Computed values

AuZn2 (C2/m) by r2SCAN meta-GGA → formation energy -0.2 eV/atom
SrCa3Cu2O6 (Cm) by r2SCAN and HSE06 (remark: signs depend on the cell's orientation) → piezoelectric strain coefficient (d11) -0.7 pC/N, piezoelectric strain coefficient (d12) -0.2 pC/N, piezoelectric strain coefficient (d13) 0.8 pC/N, piezoelectric strain coefficient (d15) -0.1 pC/N, piezoelectric strain coefficient (d24) 0.3 pC/N, piezoelectric strain coefficient (d26) 1.9 pC/N
Cu6Ag (Immm) by r2SCAN meta-GGA → electrons per atom (filled shells, Cu 3d) 9.8, band centre from the Fermi level (filled shells, Cu 3d) -2.91 eV, electrons per atom (filled shells, Ag 4d) 9.8, band centre from the Fermi level (filled shells, Ag 4d) -5.27 eV
Cs5RuO4F2 (Amm2) by r2SCAN+rVV10 → hole mass (along c) 5.2 m_e, hole mass (along b) 32 m_e
Zr2FeZn (P4/mmm) by DFT (PBEsol) → magnetic moment 0.1 μB/atom
In2Al4N3As3 (P3m1) by DFT (PBEsol) → lowest optical phonon at the zone centre (negative if imaginary) 21.39 cm⁻¹
YbMnSi (Pnma) by r2SCAN meta-GGA → mean Bader charge (Yb) 1.33 e, mean Bader charge (Mn) 0.27 e, mean Bader charge (Si) -1.60 e
Mg2Cu3S4Te (R3m), -1.5% uniaxial strain along [0001] by DFT-LDA → density of states within about 0.2 eV of the Fermi level 0.624 states/eV per atom, energy relative to the unstrained cell 1.429 meV/atom, uniaxial stress, positive in tension -1.352 GPa
claudetite II (As2O3), electron transport by r2SCAN with spin–orbit coupling → Seebeck coefficient at 300 K (doping 1e+18 per cm³) -576 μV/K, Seebeck coefficient at 300 K (doping 1e+19 per cm³) -379 μV/K, Seebeck coefficient at 300 K (doping 1e+20 per cm³) -195 μV/K, Seebeck coefficient at 300 K (doping 1e+21 per cm³) -72 μV/K
FeRh6Ga5 (Cmmm) by r2SCAN meta-GGA → resistivity times mean free path along worst axis 42.3 ×10⁻¹⁶ Ω m²
Zr8O2N (P-3m1) by r2SCAN meta-GGA → formation energy -1.4 eV/atom
PtWSe4 (R-3m) by rev-vdW-DF2 → formation energy -0.3 eV/atom
LaCu2Au4 (P21/c) by r2SCAN meta-GGA → density 13.59 g/cm³, energy above competing phases 19 meV/atom, cohesive energy 4.09 eV/atom, states at Fermi level 0.39 per eV per atom
Cd2Zn2STe3 (Pm) by OFR2 (remark: doubtful: it includes the strain energy of another functional's geometry) → formation energy -0.5 eV/atom
MgAg2ZnGa2 (P21/m) by r2SCAN meta-GGA → field gradient Vzz (Mg) 2.05 ×10²¹ V/m², field gradient's asymmetry (Mg) 0.06, quadrupole coupling size (Mg) 9.89 MHz, highest NQR line (Mg) 2.96 MHz, field gradient Vzz (Zn) -3.65 ×10²¹ V/m², field gradient's asymmetry (Zn) 0.80
TiCoAl (Pnma) by r2SCAN meta-GGA → nearest neighbours (Ti–Co) 2.30 Å, nearest neighbours (Co–Al) 2.39 Å
Sc3Sn (P63/mmc) by r2SCAN meta-GGA → volume 23 Å³/atom
CuMg2AlSe4 (I-42m), electron transport by r2SCAN with spin–orbit coupling → highest power factor over relaxation time (300 K) 1.7 ×10¹⁰ W/(m K² s), highest power factor over relaxation time (600 K) 4.7 ×10¹⁰ W/(m K² s), highest power factor over relaxation time (900 K) 11 ×10¹⁰ W/(m K² s)
tau7-Fe2Al3Si3 by r2SCAN meta-GGA → bulk modulus 156 GPa
Sc4GeSe3 (I4/mmm) by r2SCAN meta-GGA → formation energy -1.7 eV/atom
AgSbS2 (Fdd2) by r2SCAN meta-GGA → electron effective mass 0.43 m_e
La4Ga2N (I4/mmm) by r2SCAN meta-GGA → electrons per atom (filled shells, La 5d) 1.8, band centre from the Fermi level (filled shells, La 5d) -1.73 eV, electrons per atom (filled shells, La 4f) 0.2, band centre from the Fermi level (filled shells, La 4f) -1.57 eV, electrons per atom (filled shells, Ga 4s) 1.3, band centre from the Fermi level (filled shells, Ga 4s) -5.65 eV
CuGaRhO4 (P4122), at 300 K by r2SCAN meta-GGA → cubic forces at classical thermal displacements percent of harmonic 15, four phonon percent of heat carrying phonons scattering 10, tunnelling percent of conductivity 12
BSe2 (P21/c) by G0W0 with the Bethe-Salpeter equation (from r2SCAN) (remark: estimated for the indirect exciton, with the direct one at 2.56 eV) → calculated optical gap by G0W0 and the Bethe-Salpeter equation 2.49 eV